r²SCAN gives Al₅TiO₉ (#2) a mass that the first step takes up as Ni of 7.7 %.